* hexagonal Ni2Mo3O8 (P63mc): r2SCAN+U and HSE06 highest longitudinal-optic (LO) polar mode frequency 838 cm-1
* orthorhombic Ho(SeO3)Cl (Pnma): r²SCAN highest longitudinal-optic (LO) polar mode frequency 910 cm-1